r2SCAN meta-GGA run on Os2Be [I4/mmm] finished: magnetization M = 0.00 μB/atom
r2SCAN meta-GGA run on TaIr2Zn [I4/mmm] finished: cell volume per atom = 14.8 Å^3/atom